Compound & Symmetry & Theory & Remark & Result \\
\hline
a-Ge$_{26}$S$_{74}$ & - & r2SCAN+rVV10 & a learned potential made the glass & density 2.50 g/cm³ \\
BaSi$_{2}$O$_{2}$N$_{2}$ & #60 & r2SCAN meta-GGA & - & density 4.53 g/cm³; energy above competing phases -5 meV/atom; cohesive energy 6.09 eV/atom \\
Mn4CoSiB2 & Amm2 & r2SCAN meta-GGA & - & density 6.60 g/cm³; energy above competing phases 120 meV/atom; cohesive energy 4.64 eV/atom; states at Fermi level 0.45 per eV per atom \\
AlCsTe$_{2}$ & #122 & r2SCAN+rVV10 & - & density 4.44 g/cm³; energy above competing phases 53 meV/atom; cohesive energy 3.33 eV/atom \\
TiCoNi2 & P4/mmm & r2SCAN meta-GGA & - & density 8.168 g/cm³; mean distance to the nearest neighbour 2.494 Å; lattice constant a 3.527 Å; lattice constant c 3.664 Å; mean distance from the Co site to its 12 nearest neighbours 2.526 Å \\
PdCuO$_{2}$ & #141 & r2SCAN+U & - & density 7.18 g/cm³ \\
Ga$_{4}$Fe$_{3}$V$_{9}$ & #6 & r2SCAN meta-GGA & - & density 7.24 g/cm³; energy above competing phases 44 meV/atom; cohesive energy 4.41 eV/atom; states at Fermi level 0.63 per eV per atom \\
Ir$_{2}$Bi$_{2}$Te$_{3}$ & #166 & r2SCAN+D4 & - & density 10.66 g/cm³; energy above competing phases 320 meV/atom; states at Fermi level 0.839 per eV per atom \\
Ag2BeSiTe4 & #82 & r2SCAN meta-GGA & - & density 5.64 g/cm³; energy above competing phases -1 meV/atom; cohesive energy 3.11 eV/atom \\
Zr$_{67}$W$_{28}$Ir$_{5}$ metallic glass & - & r2SCAN meta-GGA & a learned potential made the glass; some cells are partly ordered & density 9.79 g/cm³ \\
TiZnAg$_{2}$S$_{4}$ & #82 & r2SCAN meta-GGA & - & density 4.353 g/cm³; mean distance to the nearest neighbour 2.354 Å; lattice constant a 5.712 Å; lattice constant c 10.69 Å; mean distance from the Ti site to its 4 nearest neighbours 2.281 Å \\
a-(SnO$_{2}$)$_{0.844}$(Al$_{2}$O$_{3}$)$_{0.087}$(Ga$_{2}$O$_{3}$)$_{0.069}$ & - & r2SCAN+rVV10 & a learned potential made the glass & density 6.134 g/cm³; Young's modulus 128.867 GPa; mean coordination of the cations 5.638; mean bond length 2.024 Å; formation energy -1.950 eV/atom \\